We ran HSE12s on FeNi4Cu2 (#12) (remark: doubtful: it relaxed to a cell whose proportions differ from the given one's by over 8%) and found that its magnetic moment per formula unit is 7.10 μB.
We ran r²SCAN on Zn7Mo15TcO52(PO4) (P1) (remark: the magnetic order is undecided) and found that its magnetic moment per formula unit is 4.0 μB.
When NaSmS2 (R-3m) is calculated with vdW-DF-cx (remark: 4f moments left out), the magnetic moment per formula unit is 0.00 μB.
We ran r²SCAN on Fe4Ir (#87) and found that its magnetic moment per formula unit is 11.70 μB.
We ran r2SCAN+U on BaMnTeO6 (#149) and found that its magnetic moment per formula unit is 0.00 μB.
When K5Cu3Cl9 (#107) is calculated with r2SCAN+rVV10, the magnetic moment per formula unit is 1.00 μB.
We ran r²SCAN on Li3Tl (#221) and found that its magnetic moment per formula unit is 0.00 μB.
We ran r²SCAN on Na3VO3S (R3c) and found that its magnetic moment per formula unit is 0.00 μB.